formula  space group  case  functional  remark  result  lab value
orthorhombic ordered Ba0.25Sr0.75O  Cmmm, no. 65  vacancy on the O sublattice, site 4h at 0.26 0 0.5  DD-RSH-CAM  further charges may be stable  trap level Et − Ev (2+/+) 3.28 eV; trap depth Ec − Et (2+/+) 2.36 eV; trap level Et − Ev (+/0) 4.84 eV; trap depth Ec − Et (+/0) 0.80 eV  -
cubic copper titanium telluride CuTi2Te4  Fd-3m, no. 227  -  r²SCAN+rVV10  -  unscreened plasma frequency 1.64 eV; root mean square (RMS) electron velocity on the Fermi surface 2.30 ×10⁵ m/s; ρλ 45.2 ×10⁻¹⁶ Ω m²; degree of transport spin polarisation 76 %  -
tetragonal Mn-Co-Al compound Mn2CoAl3  P4/mmm, no. 123  (100) slab, top layer half a layer of Al, then Mn2Co  r2SCAN  -  Δz of surface Al (positive away from the slab center) -0.06 Å  -
orthorhombic potassium palladium uranium selenide KPdUSe3  Cmcm, no. 63  -  r²SCAN+rVV10  -  minimum palladium–selenium bond distance d_min 2.52 Å; minimum uranium–selenium bond distance d_min 2.80 Å; minimum potassium–selenium bond distance d_min 3.28 Å  -
Bi24Sb2O41  P222  -  r2SCAN  -  high-frequency dielectric constant 5.59; lowest optic-mode frequency ω_opt,min 23 1/cm; ω_max(Γ) with LO–TO splitting 716 1/cm  -
C12H12Br4N2O4  C2/c  -  r²SCAN+rVV10  -  number of 2p electrons per carbon atom in filled states 2.5; VBM-referenced center of mass of the occupied C 2p partial DOS -5.51 eV; number of 1s electrons per hydrogen atom in filled states 0.7; VBM-referenced center of mass of the occupied H 1s partial DOS -5.42 eV; number of 2p electrons per oxygen atom in filled states 4.5; VBM-referenced center of mass of the occupied O 2p partial DOS -3.81 eV  -
rhombohedral CeCr(BO3)2  R-3, no. 148  -  r²SCAN+U  -  formation enthalpy -2.97 eV atom⁻¹  -
monoclinic W-Pd-Pt compound W2Pd3Pt4  C2/m, no. 12  -  r2SCAN  -  imaginary dielectric function ε2 (interband only) at 0.5 eV 37; imaginary dielectric function ε2 (interband only) at 0.75 eV 40; imaginary dielectric function ε2 (interband only) at 1 eV 47; imaginary dielectric function ε2 (interband only) at 1.25 eV 45; imaginary dielectric function ε2 (interband only) at 1.5 eV 39; imaginary dielectric function ε2 (interband only) at 2 eV 35  -
tetragonal Ti-Pd-Al compound Ti2Pd9Al  P4/mmm, no. 123  -  r2SCAN  -  imaginary dielectric function ε2 (interband only) at 3 eV 23; imaginary dielectric function ε2 (interband only) at 5 eV 6.1  -
monoclinic Sn3GeMo4O16  Pm, no. 6  -  r2SCAN  -  formation enthalpy -1.86 eV atom⁻¹  -
monoclinic hafnium molybdenum sulfide HfMo7S16  Cm, no. 8  -  HSE06  -  calculated band gap with SOC 0.00 eV  -
trigonal Ba-Pd-Al-Sn compound Ba2Pd4AlSn  P-3m1, no. 164  -  r2SCAN  -  number of 5p electrons per barium atom in filled states 6.0; centroid of the occupied Ba 5p PDOS (EF = 0) -13.84 eV; number of 4d electrons per palladium atom in filled states 9.5; centroid of the occupied Pd 4d PDOS (EF = 0) -3.01 eV; number of 3p electrons per aluminum atom in filled states 2.3; centroid of the occupied Al 3p PDOS (EF = 0) -2.51 eV  -
trigonal strontium yttrium oxide Sr2YO3  P-3m1, no. 164  P3m1 order with 17% unlike pairs  r2SCAN  -  theoretical density 5.453 g cm⁻³; mean nearest-neighbor separation 2.487 Å; lattice parameter a 3.540 Å; c-axis lattice parameter 17.52 Å  -
F-43m CdTe(100) on P3121 Te(10-10)  -  -  HSE06  this method missed its lab check  valence-band edge of CdTe above that of Te -0.09 eV; conduction-band edge of CdTe above that of Te 0.79 eV  the interface of Te with CdTe: valence band offset = 0.27 eV (in size, UPS)
orthorhombic strontium actinium manganese oxide Sr3AcMn2O8  Amm2, no. 38  -  r²SCAN+U  -  actinium electric field gradient (Vzz) -16.2 ×10²¹ V/m²; Ac quadrupolar asymmetry parameter ηQ 0.12  -
rhombohedral indium telluride In7Te10  R32, no. 155  -  HSE06, with r²SCAN's spin-orbit correction  -  calculated bandgap of the photodiode absorber 1.61 eV  -
cubic magnesium hafnium nitride MgHf6N8  Fm-3m, no. 225  -  r2SCAN  -  lowest of the three principal plasma energies 5.34 eV; plasma frequency anisotropy ωp,mid/ωp,max along the principal axes 1; solar absorptance αs (flat surface) 47 %; visible light transmittance of a film 10 nm thick 90 %; plasmonic FOM (−Re ε/Im ε) at 633 nm 0.00; spectral reflectance at 633 nm 3 %  -
Y2W  I4/mmm  at 4 GPa  HSE03  -  calculated energy band gap 0.00 eV  -
monoclinic Ba2Zn2ClF7  P21/m, no. 11  conduction-band electrons  r²SCAN + spin-orbit coupling  -  thermopower at 900 K for a doping level of 1e+18 cm⁻³ -562 uV/K; thermopower at 900 K for a doping level of 1e+19 cm⁻³ -365 uV/K; thermopower at 900 K for a doping level of 1e+20 cm⁻³ -179 uV/K  -
orthorhombic sodium niobium oxide NaNb3O8  Pmmn, no. 59  -  r2SCAN  -  energy spacing of the two uppermost valence bands 0.00 eV  -
rock-salt YSb  Fm-3m, no. 225  conduction-band electrons  HSE06 + spin-orbit coupling  -  thermopower at 600 K for a doping level of 1e+18 cm⁻³ -16 uV/K; thermopower at 600 K for a doping level of 1e+19 cm⁻³ -16 uV/K; thermopower at 600 K for a doping level of 1e+20 cm⁻³ -17 uV/K; thermopower at 600 K for a doping level of 1e+21 cm⁻³ -20 uV/K  -
Ruddlesden-Popper Ba2ZrO4  I4/mmm, no. 139  -  r²SCANh  -  calculated energy band gap 4.46 eV  -
Ta3SeI4Br3  P3m1  -  r²SCAN+rVV10  -  average net Bader charge per Ta atom 1.43 e; average net Bader charge per Se atom -0.75 e; average net Bader charge per I atom -0.49 e; average net Bader charge per Br atom -0.53 e  -
trigonal ordered Mg0.125Cd0.875O  P3m1, no. 156  conduction-band electrons  r²SCAN + spin-orbit coupling  The undoped crystal's own electrons and holes change the coefficient by 10 μV/K or more up to 10¹⁸ per cm³ at 600 K and up to 10¹⁹ at 900 K, and the second set's often at heavier doping and lower temperature too. Those values hang on the gap, and on giving electrons and holes the same relaxation time. r2SCAN usually makes a gap too narrow. HSE06 gives these bands a gap of 1.45 eV  thermopower at 600 K for a doping level of 1e+18 cm⁻³ -320 uV/K; thermopower at 600 K for a doping level of 1e+19 cm⁻³ -158 uV/K; thermopower at 600 K for a doping level of 1e+20 cm⁻³ -55 uV/K  -
hexagonal cobalt germanide Co7Ge4  P63/mmc, no. 194  elements: metals  r2SCAN  -  minimum site-exchange energy of two unlike atoms 0.86 eV  -
monoclinic barium strontium copper oxide BaSrCu3O5  C2/m, no. 12  C2/m order with 80% unlike pairs  r2SCAN  -  formation enthalpy -1.66 eV atom⁻¹  -
Zn3Al13  Amm2  -  r2SCAN  -  bulk elastic modulus 91 GPa  -
C2H8CoMoN2O4  P21/c  -  r²SCAN+rVV10  -  cobalt electric field gradient (Vzz) 11.6 ×10²¹ V/m²; Co quadrupolar asymmetry parameter ηQ 0.65; magnitude of the Co quadrupole coupling constant 118 MHz; highest nuclear quadrupole resonance frequency of cobalt 24.1 MHz; molybdenum electric field gradient (Vzz) -4.80 ×10²¹ V/m²; Mo quadrupolar asymmetry parameter ηQ 0.72  -
cubic Ni-Mn-Bi compound Ni6MnBi  Fm-3m, no. 225  1 + 1 superlattice  PET-OMat-S (machine-learned potential)  -  formation enthalpy 0.07 eV atom⁻¹  -
Ti6Co16Si7  Fm-3m  (111) surface, ending in 3 Si over Co, 3 Co, 3 Ti, 3 Co and CoSi4  r2SCAN  -  workfunction 4.90 eV  -
tetragonal Ta-Cr-Os compound Ta2CrOs  P4/mmm, no. 123  -  HISS  -  calculated energy band gap 0.00 eV  -
K3Au3Sb2  R-3m  Sb vacancy, in the growth that favours it most  r²SCAN+rVV10 with HSE06 band edges  -  formation energy with the Fermi level at midgap 0.88 eV  -